First-principles data

AuAgS4 (P2/c); r²SCAN; unit cell volume (12 atoms) 250.3 Å³
MnBaF6 (R-3m); r²SCAN+U; unit cell volume (hexagonal axes) 330.7 Å³; number of atoms in the cell 24
IrLu3 (Pnma); r²SCAN; unit cell volume (16 atoms) 392.2 Å³
PtZn7Ag (Fmm2); WC; unit cell volume (36 atoms) 502.8 Å³; volume per atom 13.97 Å³